DFT results

GdSi on c-BN(110); DFT (r2SCAN); interface energy per unit area: 3.14 J/m^2